At the r2SCAN level, CdS7Zn6 [R3m, no. 160] shows a volume of the unit cell (hexagonal axes, 42 atoms) of 853.3 Å³.
At the r2SCAN level, BaPbSn2O6 [P4/mmm] shows a unit-cell volume (Z = 1) of 138.2 Å³.
According to r2SCAN, LaPtAl4 [Pmma] has a cell volume V of 232.9 Å³ and a number of formula units Z of 2.
At the r²SCAN+rVV10 level, Cd2HfO4 [C2/m, no. 12] shows a volume of the conventional unit cell (Z = 2) of 185.4 Å³.
According to HSE06, CdZn2SSe2 [Imm2] has a unit-cell volume of 286.0 Å³ and a number of formula units Z of 2.
According to r2SCAN, BiTl [Pm-3m, no. 221] has a unit-cell volume of 61.89 Å³ and a number of atoms in the cell of 2.
According to r2SCAN, SeZr [P6_3/mmc, no. 194] has a volume of the conventional unit cell (4 atoms) of 79.91 Å³.
At the r2SCAN level, Rh9Si5Y4 [R-3m, no. 166] shows a cell volume V (hexagonal axes, Z = 3) of 879.1 Å³.
At the r²SCAN+U level, CeMn3O12Ra4 [R-3m, no. 166] shows a cell volume (hexagonal axes, 60 atoms) of 877.2 Å³.
According to AM05, cobalt thiophosphate (CoPS3) [C2/m, no. 12] (remark: it relaxed far from the starting structure) has a conventional cell volume of 538.4 Å³, a number of atoms in the cell of 20 and a volume per atom of 26.92 Å³.
At the r2SCAN level, Au3CuSc4 [Im-3m, no. 229] shows a unit cell volume (Z = 2) of 302.3 Å³ and a volume per atom of 18.89 Å³.
According to PET-OMat-S (machine-learned potential), WZ aluminium arsenide has a unit-cell volume of 94.23 Å³ and a number of atoms in the cell of 4.